Simulation summary

Formula, Symmetry, Method, Remark, Result
Fe7V6, R-3m, DFT (r2SCAN), doubtful, magnetic moment 11.20 μB per formula unit
Bi4CuNb6Te10 (bismuth copper niobium telluride), I-43m, r²SCAN+rVV10, -, total magnetic moment 0.00 μB/formula unit
SrZrN2 (strontium zirconium nitride), I-42d, DFT (r2SCAN), -, total spin moment 0.00 μB per formula unit
Zr2RuSi2 (zirconium ruthenium silicide), P4/mbm, DFT (r2SCAN), -, magnetic moment per formula unit 0.00 μB
TlYTe2 (thallium yttrium telluride), R-3m, DFT (r2SCAN), -, net magnetisation per formula unit 0.00 μB
SrCr7O12, Im-3, PBE+U, another spin order may be lower, total magnetic moment 20.0 μB/formula unit
manganese monosulfide (MnS), P63/mmc, DFT (r2SCAN), -, total spin moment 0.00 μB per formula unit
Co-Ni-Ag-Sn compound CoNi3Ag2Sn2, Pm, DFT (PBE), another spin order may be lower, net magnetisation 1.76 μB per formula unit
L21 Ni2HfAl, -, DFT (r2SCAN), -, total spin moment per formula unit 0.00 μB
K2Li4Te5 (potassium lithium telluride), Immm, DFT (r2SCAN), -, magnetic moment 0.00 μB per formula unit
Sr3Al2S6, Pbam, DFT (r2SCAN), -, net magnetic moment 0.00 μB/formula unit
Tl3Ce3SnS8 (thallium cerium tin sulfide), R-3m, r²SCAN+rVV10, -, net magnetic moment 0.88 μB per formula unit
orthorhombic zinc silicon nitride, -, DFT (r2SCAN), -, total magnetic moment 0.00 μB per formula unit
CrGeO2, R-3m, DFT (r2SCAN), other calculations of this phase find no net moment, total spin moment 2.95 μB per formula unit
LISe (LiInSe2), I41/amd, r²SCAN+rVV10, -, net moment 0.00 μB/formula unit
Mn3FeNi3O8 (manganese iron nickel oxide), C2/m, PBE+U, another spin order may be lower, net magnetic moment 1.38 μB per formula unit